Computed values

Q: What does r²SCAN give for Li3BN2 [#14]?
A: The elastic constant (C11) is 148 GPa, the elastic constant (C12) is 58.8 GPa, the elastic constant (C13) is 31.6 GPa, the elastic constant (C22) is 82.6 GPa, the elastic constant (C23) is 38.1 GPa and the elastic constant (C33) is 118 GPa.

Task: estimate the r²SCAN result for MnTi5Se10 [#2].
Answer: elastic constant (C24) 8.7 GPa, elastic constant (C25) -2.7 GPa, elastic constant (C26) -0.7 GPa, elastic constant (C34) 19.8 GPa, elastic constant (C35) 3.8 GPa and elastic constant (C36) -1.0 GPa

Q: What does r²SCAN give for V2Ni9Ag [P4/mmm]?
A: The elastic constant (C11) is 304 GPa, the elastic constant (C12) is 179 GPa, the elastic constant (C13) is 170 GPa, the elastic constant (C33) is 304 GPa, the elastic constant (C44) is 124 GPa and the elastic constant (C66) is 143 GPa.

Q: What does r2SCAN+U give for Mg2FeV3O11 [#2]?
A: The elastic constant (C44) is 39.8 GPa, the elastic constant (C55) is 34.2 GPa, the elastic constant (C66) is 44.5 GPa, the elastic constant (C14) is -6.7 GPa, the elastic constant (C15) is 7.0 GPa and the elastic constant (C16) is -6.4 GPa.

Q: What does r2SCAN+rVV10 give for TlCu(CO3)(OH) [#176]?
A: The elastic constant (C11) is 50.1 GPa, the elastic constant (C12) is 15.7 GPa, the elastic constant (C13) is 27.9 GPa, the elastic constant (C33) is 68.1 GPa and the elastic constant (C44) is 22.1 GPa.

Task: estimate the r²SCAN result for Sr16Cu8O23 [#2].
Answer: elastic constant (C24) 14.0 GPa, elastic constant (C25) -5.6 GPa, elastic constant (C26) -9.7 GPa, elastic constant (C34) 6.0 GPa, elastic constant (C35) 2.5 GPa and elastic constant (C36) -0.4 GPa

Task: estimate the r2SCAN+U result for Ca2MnO3(PO4) [#8].
Answer: elastic constant (C11) 104 GPa, elastic constant (C12) 46.6 GPa, elastic constant (C13) 60.0 GPa, elastic constant (C22) 119 GPa, elastic constant (C23) 72.2 GPa and elastic constant (C33) 121 GPa

Task: estimate the r²SCAN result for CsMoHP2O9 [P21/c].
Answer: elastic constant (C46) 2.0 GPa

Q: What does r²SCAN give for V6MoRu [#123]?
A: The elastic constant (C11) is 299 GPa, the elastic constant (C12) is 224 GPa, the elastic constant (C13) is 157 GPa, the elastic constant (C33) is 361 GPa, the elastic constant (C44) is 41.1 GPa and the elastic constant (C66) is 105 GPa.

Task: estimate the r2SCAN+rVV10 result for In2SiF6 [Fmmm].
Answer: elastic constant (C11) 57.3 GPa, elastic constant (C12) 2.3 GPa, elastic constant (C13) 6.9 GPa, elastic constant (C22) 71.4 GPa, elastic constant (C23) 9.8 GPa and elastic constant (C33) 24.3 GPa

Q: What does r²SCAN give for LiCa2SiN3 [#14]?
A: The elastic constant (C46) is -9.6 GPa.

Task: estimate the r2SCAN+U result for Ti2WO6 [#12].
Answer: elastic constant (C11) 402 GPa, elastic constant (C12) 180 GPa, elastic constant (C13) 179 GPa, elastic constant (C22) 437 GPa, elastic constant (C23) 159 GPa and elastic constant (C33) 288 GPa

Task: estimate the r²SCAN result for Ni3Ga7 [#229].
Answer: elastic constant (C11) 231 GPa, elastic constant (C12) 61.2 GPa and elastic constant (C44) 52.1 GPa

Q: What does r2SCAN+rVV10 give for TaWTe4 [#8]?
A: The elastic constant (C46) is -17.4 GPa.

Q: What does r²SCAN give for Ba2Rh5B4 [#69]?
A: The elastic constant (C44) is 66.1 GPa, the elastic constant (C55) is 67.6 GPa and the elastic constant (C66) is 69.4 GPa.

Task: estimate the r2SCAN+rVV10 result for CsGaSe3 [#14].
Answer: elastic constant (C46) 1.2 GPa